| crystal | symmetry | method | remark | result |
|---|---|---|---|---|
| NpOsPt | P3m1 | DFT-PBE | - | magnetic moment per formula unit 3.67 μB |
| tetragonal Li4Pt9H27 | P4/mmm | DFT (r2SCAN) | - | net magnetic moment 0.00 μB/formula unit |
| Ta4Ni2N | Fd-3m | DFT (r2SCAN) | - | total spin moment 0.00 μB per formula unit |
| orthorhombic VW2 | Fmmm | DFT (r2SCAN) | - | total spin moment 0.00 μB per formula unit |
| CaIrO3 | Cmcm | DFT-PBEsol | - | net magnetic moment per formula unit 0.42 μB |
| tetragonal Ca2CoH4 | I4/mmm | DFT (r2SCAN) | - | magnetic moment 0.00 μB/formula unit |
| orthorhombic Na5GaF8 | Cmmm | DFT (r2SCAN) | - | net moment 0.00 μB/formula unit |
| hexagonal Hf2Ta6B6C5 | P-6m2 | DFT (r2SCAN) | - | net magnetic moment per formula unit 0.00 μB |
| tetragonal rhodium vanadate (RhVO4) | I41md | DFT (r2SCAN) | - | magnetic moment 0.00 μB/formula unit |
| triclinic lutetium tantalate (LuTaO4) | P-1 | DFT-PBEsol | - | magnetic moment per formula unit 0.00 μB |
| trigonal Ga2Al7 | P-3m1 | DFT (r2SCAN) | - | net moment per formula unit 0.00 μB |
| monoclinic CoMnP4O12 | C2/c | r2SCAN+U | - | net magnetic moment 0.00 μB per formula unit |
| monoclinic Ba2CaTaO6 | C2/m | DFT (r2SCAN) | - | magnetic moment per formula unit 1.0 μB |
| TmVO4 | I41/amd | DFT (r2SCAN) | 4f moments left out | net magnetic moment 0.00 μB per formula unit |
| triclinic NiNp3O10 | P-1 | r2SCAN+U | - | net magnetic moment 0.00 μB/formula unit |
| cubic Pr4InTe3 | Pm-3m | r2SCAN+rVV10 | 4f moments left out | net moment per formula unit 0.00 μB |
| orthorhombic Fe14AlGa | Cmmm | hybrid DFT (HSE06) | - | magnetic moment 39.71 μB per formula unit |
| monoclinic LiFeSn2O6 | C2/c | r2SCAN+rVV10 | not the ground state | net moment per formula unit 5.0 μB |
| Nb3MoBe2B2 | Pmm2 | DFT (r2SCAN) | - | magnetic moment 0.00 μB per formula unit |
| Tb2Ni2Sn | Immm | DFT (r2SCAN) | 4f moments left out | net magnetic moment 0.00 μB/formula unit |
| cubic SrCa3O4 | Pm-3m | r2SCAN0 | - | net magnetic moment per formula unit 0.00 μB |
| triphylite (lithium iron phosphate) | - | HSEsol | in its own antiferromagnetic order | net magnetic moment 0.00 μB/formula unit |
| tetragonal TbPdAl5 | P4/mmm | LDA+U | another spin order may be lower | total spin moment 6.08 μB/formula unit |
| hexagonal strontium manganite (SrMnO3) | P63/mmc | PBE+U | other calculations of this phase find no net moment | total spin moment per formula unit 3.0 μB |